First-principles data

| Compound | Space group | Functional | Result |
|---|---|---|---|
| NbVC | P3m1, #156 | PET-OMat-S (machine-learned potential) | volume of the unit cell 37.88 Å³; number of atoms in the cell 3 |
| RbVOI4 | C2/m, #12 | r2SCAN+D3(BJ) | volume of the unit cell (14 atoms) 456.7 Å³; volume per atom 32.62 Å³ |
| Ag2ZnCl4 | Ama2, #40 | DFT-PBEsol | volume of the unit cell (28 atoms) 729.8 Å³ |
| Rb2Ba2V3F12 | R-3m, #166 | r2SCAN+U | volume of the unit cell (hexagonal axes) 887.5 Å³; number of formula units Z 3 |